Computed values

At the r2SCAN+rVV10 level, La3PTe2 [C2/m] shows a La 5d PDOS at E<sub>F</sub> (states/eV/La atom) of 0.73, a La 4f PDOS at E<sub>F</sub> (states/eV/La atom) of 0.11, a P 3p PDOS at E<sub>F</sub> (states/eV/P atom) of 0.047, a Te 5s PDOS at E<sub>F</sub> (states/eV/Te atom) of 0.003 and a Te 5p PDOS at E<sub>F</sub> (states/eV/Te atom) of 0.066. According to r2SCAN, post-perovskite calcium iridate has a Ca 3d PDOS at E<sub>F</sub> (states/eV/Ca atom) of 0.013, an Ir 5d PDOS at E<sub>F</sub> (states/eV/Ir atom) of 0.70 and an O 2p PDOS at E<sub>F</sub> (states/eV/O atom) of 0.15. According to r2SCAN, orthorhombic VCo<sub>5</sub> [Cmmm, #65] has a V 3d PDOS at E<sub>F</sub> (states/eV/V atom) of 0.67 and a Co 3d PDOS at E<sub>F</sub> (states/eV/Co atom) of 0.70. At the r2SCAN level, Hf3Ru3SiP2 [P-62m] shows a Hf 5d PDOS at E<sub>F</sub> (states/eV/Hf atom) of 0.58, a Ru 4d PDOS at E<sub>F</sub> (states/eV/Ru atom) of 0.52, a Si 3p PDOS at E<sub>F</sub> (states/eV/Si atom) of 0.25 and a P 3p PDOS at E<sub>F</sub> (states/eV/P atom) of 0.084. At the r2SCAN level, monoclinic Pd<sub>5</sub>Sb<sub>2</sub> [C2/m, #12] shows a Pd 4d PDOS at E<sub>F</sub> (states/eV/Pd atom) of 0.30, a Sb 5s PDOS at E<sub>F</sub> (states/eV/Sb atom) of 0.078 and a Sb 5p PDOS at E<sub>F</sub> (states/eV/Sb atom) of 0.50. At the r2SCAN level, Zr4Fe3Rh [Pmmm] shows a Zr 4d PDOS at E<sub>F</sub> (states/eV/Zr atom) of 0.44, a Fe 3d PDOS at E<sub>F</sub> (states/eV/Fe atom) of 1.00 and a Rh 4d PDOS at E<sub>F</sub> (states/eV/Rh atom) of 0.35. According to r2SCAN, Ba3Ga2 [C2/c] has a Ba 5d PDOS at E<sub>F</sub> (states/eV/Ba atom) of 0.46, a Ga 4s PDOS at E<sub>F</sub> (states/eV/Ga atom) of 0.008 and a Ga 4p PDOS at E<sub>F</sub> (states/eV/Ga atom) of 0.47. According to r2SCAN, orthorhombic LaAuSi<sub>2</sub> [Cmcm, #63] has a La 5d PDOS at E<sub>F</sub> (states/eV/La atom) of 0.30, a La 4f PDOS at E<sub>F</sub> (states/eV/La atom) of 0.093, an Au 5d PDOS at E<sub>F</sub> (states/eV/Au atom) of 0.083 and a Si 3p PDOS at E<sub>F</sub> (states/eV/Si atom) of 0.20. At the r2SCAN level, monoclinic Y<sub>3</sub>Zn<sub>3</sub>Al [C2/m, #12] shows an Y 4d PDOS at E<sub>F</sub> (states/eV/Y atom) of 1.40, a Zn 3d PDOS at E<sub>F</sub> (states/eV/Zn atom) of 0.016 and an Al 3p PDOS at E<sub>F</sub> (states/eV/Al atom) of 0.34. According to r2SCAN, HfTa3Co2 [Fmm2] has a Hf 5d PDOS at E<sub>F</sub> (states/eV/Hf atom) of 0.73, a Ta 5d PDOS at E<sub>F</sub> (states/eV/Ta atom) of 0.80 and a Co 3d PDOS at E<sub>F</sub> (states/eV/Co atom) of 0.63. According to r2SCAN, tetragonal CaZn<sub>3</sub>Al [I4mm, #107] has a Ca 3d PDOS at E<sub>F</sub> (states/eV/Ca atom) of 0.51, a Zn 3d PDOS at E<sub>F</sub> (states/eV/Zn atom) of 0.010 and an Al 3p PDOS at E<sub>F</sub> (states/eV/Al atom) of 0.60. At the r2SCAN level, HgMnIO6 [C2] shows a Hg 5d PDOS at E<sub>F</sub> (states/eV/Hg atom) of 0.007, a Mn 3d PDOS at E<sub>F</sub> (states/eV/Mn atom) of 0.40, an I 5p PDOS at E<sub>F</sub> (states/eV/I atom) of 0.010 and an O 2p PDOS at E<sub>F</sub> (states/eV/O atom) of 0.058. According to r2SCAN, tetragonal Y<sub>2</sub>RhAl<sub>8</sub> [P4/mmm, #123] has an Y 4d PDOS at E<sub>F</sub> (states/eV/Y atom) of 0.43, a Rh 4d PDOS at E<sub>F</sub> (states/eV/Rh atom) of 0.28 and an Al 3p PDOS at E<sub>F</sub> (states/eV/Al atom) of 0.21. At the r2SCAN level, orthorhombic Hf<sub>7</sub>AuC<sub>5</sub> [Cmcm, #63] shows a Hf 5d PDOS at E<sub>F</sub> (states/eV/Hf atom) of 0.35, an Au 5d PDOS at E<sub>F</sub> (states/eV/Au atom) of 0.12 and a C 2p PDOS at E<sub>F</sub> (states/eV/C atom) of 0.086. At the r2SCAN level, LaIrZn [Pnma] shows a La 5d PDOS at E<sub>F</sub> (states/eV/La atom) of 0.58, a La 4f PDOS at E<sub>F</sub> (states/eV/La atom) of 0.078, an Ir 5d PDOS at E<sub>F</sub> (states/eV/Ir atom) of 0.27 and a Zn 3d PDOS at E<sub>F</sub> (states/eV/Zn atom) of 0.008. At the r2SCAN level, orthorhombic Ta<sub>5</sub>Cu [Cmmm, #65] shows a Ta 5d PDOS at E<sub>F</sub> (states/eV/Ta atom) of 0.98 and a Cu 3d PDOS at E<sub>F</sub> (states/eV/Cu atom) of 0.23.